Computed values

Calculations on tetragonal Mn2CdO4 [I41/amd, #141] with r²SCAN+U yield a vibrational entropy at 50 K of 9.8 J/(mol K), a vibrational entropy at 100 K of 35.7 J/(mol K), a vibrational entropy at 200 K of 91.7 J/(mol K), a vibrational entropy at 298 K of 140.0 J/(mol K), a vibrational entropy at 600 K of 246.4 J/(mol K) and a vibrational entropy at 1000 K of 331.8 J/(mol K).
Calculations on orthorhombic MgCaBaSbAs [Cmc21, #36] with r²SCAN+rVV10 yield a vibrational entropy at 50 K of 26.5 J/(mol K), a vibrational entropy at 100 K of 74.5 J/(mol K), a vibrational entropy at 200 K of 145.5 J/(mol K), a vibrational entropy at 298 K of 192.0 J/(mol K), a vibrational entropy at 600 K of 277.0 J/(mol K) and a vibrational entropy at 1000 K of 340.0 J/(mol K).
With r2SCAN, we obtain for monoclinic Sc4N2S3 [C2/m, #12] a vibrational entropy at 50 K of 7.2 J/(mol K), a vibrational entropy at 100 K of 40.5 J/(mol K), a vibrational entropy at 200 K of 123.3 J/(mol K), a vibrational entropy at 298 K of 190.8 J/(mol K), a vibrational entropy at 600 K of 332.1 J/(mol K) and a vibrational entropy at 1000 K of 442.8 J/(mol K).
With r²SCAN+U, we obtain for triclinic Mo2La5O12 [P1, #1] a vibrational entropy at 50 K of 30 J/(mol K), a vibrational entropy at 100 K of 110 J/(mol K), a vibrational entropy at 200 K of 283 J/(mol K), a vibrational entropy at 298 K of 426 J/(mol K), a vibrational entropy at 600 K of 722 J/(mol K) and a vibrational entropy at 1000 K of 956 J/(mol K).
Calculations on ScGaTeO6 [P-31c] with r2SCAN yield a vibrational entropy at 50 K of 5.4 J/(mol K), a vibrational entropy at 100 K of 27.0 J/(mol K), a vibrational entropy at 200 K of 86.4 J/(mol K), a vibrational entropy at 298 K of 143.1 J/(mol K), a vibrational entropy at 600 K of 273.6 J/(mol K) and a vibrational entropy at 1000 K of 381.6 J/(mol K).
With r2SCAN, we obtain for triclinic SrBiO5As [P-1, #2] a vibrational entropy at 50 K of 20.8 J/(mol K), a vibrational entropy at 100 K of 61.6 J/(mol K), a vibrational entropy at 200 K of 135.2 J/(mol K), a vibrational entropy at 298 K of 192.0 J/(mol K), a vibrational entropy at 600 K of 312.8 J/(mol K) and a vibrational entropy at 1000 K of 409.6 J/(mol K).
Calculations on rhombohedral Hf4CN3 [R-3m, #166] with r2SCAN yield a vibrational entropy at 50 K of 12.0 J/(mol K), a vibrational entropy at 100 K of 49.6 J/(mol K), a vibrational entropy at 200 K of 119.2 J/(mol K), a vibrational entropy at 298 K of 176.0 J/(mol K), a vibrational entropy at 600 K of 297.6 J/(mol K) and a vibrational entropy at 1000 K of 395.2 J/(mol K).
With r2SCAN, we obtain for Ca3Ga3NbSi2O14 [P321] a vibrational entropy at 50 K of 34 J/(mol K), a vibrational entropy at 100 K of 115 J/(mol K), a vibrational entropy at 200 K of 288 J/(mol K), a vibrational entropy at 298 K of 435 J/(mol K), a vibrational entropy at 600 K of 764 J/(mol K) and a vibrational entropy at 1000 K of 1037 J/(mol K).
With r²SCAN+rVV10, we obtain for monoclinic IrS4 [P21/c, #14] a vibrational entropy at 50 K of 11.0 J/(mol K), a vibrational entropy at 100 K of 35.0 J/(mol K), a vibrational entropy at 200 K of 86.5 J/(mol K), a vibrational entropy at 298 K of 126.5 J/(mol K), a vibrational entropy at 600 K of 207.5 J/(mol K) and a vibrational entropy at 1000 K of 269.5 J/(mol K).
With r²SCAN+U, we obtain for triclinic FeAgO4 [P-1, #2] a vibrational entropy at 50 K of 9.6 J/(mol K), a vibrational entropy at 100 K of 34.2 J/(mol K), a vibrational entropy at 200 K of 85.2 J/(mol K), a vibrational entropy at 298 K of 127.8 J/(mol K), a vibrational entropy at 600 K of 218.4 J/(mol K) and a vibrational entropy at 1000 K of 291.6 J/(mol K).
With r2SCAN, we obtain for CsCl-type InRh a vibrational entropy at 50 K of 7.4 J/(mol K), a vibrational entropy at 100 K of 26.2 J/(mol K), a vibrational entropy at 200 K of 55.2 J/(mol K), a vibrational entropy at 298 K of 74.0 J/(mol K), a vibrational entropy at 600 K of 108.2 J/(mol K) and a vibrational entropy at 1000 K of 133.6 J/(mol K).
Calculations on rhombohedral ZnSrO2 [R-3m, #166] with r2SCAN yield a vibrational entropy at 50 K of 12.0 J/(mol K), a vibrational entropy at 100 K of 36.8 J/(mol K), a vibrational entropy at 200 K of 79.6 J/(mol K), a vibrational entropy at 298 K of 110.8 J/(mol K), a vibrational entropy at 600 K of 173.6 J/(mol K) and a vibrational entropy at 1000 K of 222.8 J/(mol K).
With r²SCAN+U, we obtain for triclinic FeZnP2O7 [P-1, #2] a vibrational entropy at 50 K of 12 J/(mol K), a vibrational entropy at 100 K of 47 J/(mol K), a vibrational entropy at 200 K of 122 J/(mol K), a vibrational entropy at 298 K of 187 J/(mol K), a vibrational entropy at 600 K of 336 J/(mol K) and a vibrational entropy at 1000 K of 463 J/(mol K).
Calculations on tetragonal Hf3Ge2 [P4/mbm, #127] with r2SCAN yield a vibrational entropy at 50 K of 17.5 J/(mol K), a vibrational entropy at 100 K of 61.0 J/(mol K), a vibrational entropy at 200 K of 130.5 J/(mol K), a vibrational entropy at 298 K of 177.0 J/(mol K), a vibrational entropy at 600 K of 262.0 J/(mol K) and a vibrational entropy at 1000 K of 325.0 J/(mol K).
With r2SCAN, we obtain for CoAs2 [P21/c] a vibrational entropy at 50 K of 3.6 J/(mol K), a vibrational entropy at 100 K of 18.9 J/(mol K), a vibrational entropy at 200 K of 53.1 J/(mol K), a vibrational entropy at 298 K of 78.9 J/(mol K), a vibrational entropy at 600 K of 128.4 J/(mol K) and a vibrational entropy at 1000 K of 165.9 J/(mol K). As measured, it has a standard entropy of 92.9 J/(mol K) (298 K).
With r2SCAN, we obtain for Dy3TaO7 [C2221] a vibrational entropy at 50 K of 22 J/(mol K), a vibrational entropy at 100 K of 70 J/(mol K), a vibrational entropy at 200 K of 167 J/(mol K), a vibrational entropy at 298 K of 246 J/(mol K), a vibrational entropy at 600 K of 414 J/(mol K) and a vibrational entropy at 1000 K of 548 J/(mol K).